Calculated properties

| Compound | Symmetry | Method | Remark | Energy relative to the Fm-3m structure [meV/atom] |
|---|---|---|---|---|
| tetragonal Mg2Ge (magnesium germanide) | P4/nmm, No. 129 | DFT (LDA) | doubtful: it includes the strain energy of another functional's geometry | 84.88 |